Simulation summary

PBE+U predicts that Ni$_{2}$SO$_{6}$ (#136) (remark: another spin order may be lower) has a magnetic moment of 4.00 μB per formula unit.
DFT (r2SCAN) predicts that Zr$_{3}$TiCo$_{8}$ (#160) has a magnetic moment of 8.10 μB per formula unit.
r2SCAN+rVV10 predicts that Rh$_{2}$Se$_{3}$ (#166) has a magnetic moment of 0.00 μB per formula unit.
r2SCAN+rVV10 predicts that Ta$_{3}$Al$_{3}$Bi$_{4}$ (#156) has a magnetic moment of 0.00 μB per formula unit.
r2SCAN+U predicts that VP$_{2}$O$_{7}$ (#4) (remark: the magnetic order is undecided) has a magnetic moment of 1.0 μB per formula unit.
r2SCAN+U+rVV10 gives WCl$_{3}$ (#1) a magnetic moment of 0.00 μB per formula unit.
DFT (r2SCAN) predicts that Li$_{3}$VO$_{4}$ (#63) has a magnetic moment of 0.00 μB per formula unit.
DFT (r2SCAN) predicts that Co$_{3}$Ge (#63) has a magnetic moment of 4.2 μB per formula unit.
PBE+U gives NiTe2V2O10 (P-1) (remark: other calculations of this phase find no net moment) a magnetic moment of 2.00 μB per formula unit.
DFT (r2SCAN) predicts that LaMnAl4 (Pmma) (remark: other calculations of this phase find no net moment) has a magnetic moment of 1.87 μB per formula unit.
rMGGAC predicts that Fe$_{2}$In (#164) (remark: another spin order may be lower) has a magnetic moment of 5.24 μB per formula unit.
DFT-PBEsol predicts that Ba$_{2}$TiMn$_{3}$As$_{4}$O$_{2}$ (#69) (remark: not the ground state) has a magnetic moment of 8.91 μB per formula unit.
DFT (r2SCAN) gives LiLa$_{2}$TaO$_{6}$ (#148) a magnetic moment of 0.00 μB per formula unit.
r2SCAN+rVV10 predicts that Na$_{2}$TlTaSe$_{4}$ (#121) has a magnetic moment of 0.00 μB per formula unit.
DFT (r2SCAN) gives La4OsSi (C2/c) (remark: the magnetic order is undecided) a magnetic moment of 0.52 μB per formula unit.
DFT (r2SCAN) gives CdBeSe2 (Pna21) a magnetic moment of 0.00 μB per formula unit.
BEEF-vdW predicts that Ca$_{2}$Ag$_{2}$CoO$_{2}$S$_{2}$ (#139) (remark: another spin order may be lower) has a magnetic moment of 1.87 μB per formula unit.
DFT-PBE predicts that Fe$_{3}$Pd (#65) (remark: another spin order may be lower) has a magnetic moment of 8.31 μB per formula unit.
DFT (LDA) gives KLaCu2Sb2 (Pnnm) a magnetic moment of 0.00 μB per formula unit.
r2SCAN+rVV10 gives SnGeO3 (R-3) a magnetic moment of 0.00 μB per formula unit.
DFT (r2SCAN) predicts that RhAsPo (#198) has a magnetic moment of 0.00 μB per formula unit.
DFT (r2SCAN) predicts that Ag2MgF8 (C2/m) has a magnetic moment of 0.00 μB per formula unit.
revPBE predicts that Mn$_{3}$AlC (#221) (remark: other calculations of this phase find no net moment) has a magnetic moment of 3.93 μB per formula unit.
DFT (r2SCAN) gives K2NaCl3 (P-3m1) a magnetic moment of 0.00 μB per formula unit.
DFT (r2SCAN) predicts that CrRh$_{3}$ (#187) has a magnetic moment of 0.00 μB per formula unit.
r2SCAN+rVV10 gives Sr$_{2}$Mg(BO$_{3}$)$_{2}$ (#12) a magnetic moment of 0.00 μB per formula unit.
hybrid DFT (HSE06) gives TiGeO$_{4}$ (#109) a magnetic moment of 0.00 μB per formula unit.
DFT (r2SCAN) gives YCoAl$_{2}$ (#63) a magnetic moment of 0.00 μB per formula unit.
DFT (r2SCAN) predicts that GaRuO$_{4}$ (#14) has a magnetic moment of 0.00 μB per formula unit.
r2SCAN+rVV10 predicts that Ca$_{3}$BiO (#221) (remark: the magnetic order is undecided) has a magnetic moment of 0.18 μB per formula unit.
DFT (r2SCAN) gives CsSr(N$_{3}$)$_{3}$ (#15) a magnetic moment of 0.00 μB per formula unit.
DFT (r2SCAN) gives Sc$_{2}$TiInN (#123) a magnetic moment of 0.00 μB per formula unit.